DFT results

[HSE06+D3] HfNAt (Pmmn): cell volume V (6 atoms) = 149.9 Å³
[PBEsol] MgHfN2 (I-42d): cell volume V = 222.4 Å³, number of atoms in the cell = 16, volume per atom = 13.90 Å³
[PBEsol] Cd3Zn2S4Se (Imm2): cell volume V = 375.4 Å³, number of atoms in the cell = 20
[PBEsol] MgTiO3 (C2/c): cell volume V (Z = 8) = 457.1 Å³
[PBE] h-ScN (P63/mmc): cell volume V (Z = 2) = 54.10 Å³
[vdW-DF3-opt2] CaH (P4/nmm): cell volume V (4 atoms) = 81.08 Å³
[PET-OMAD-S (machine-learned potential)] CsCl (P63/mmc): cell volume V = 163.0 Å³, number of atoms in the cell = 4
[r2SCAN] TaNi15Sb4 (P4/mmm): cell volume V = 249.8 Å³, number of formula units Z = 1, volume per atom = 12.49 Å³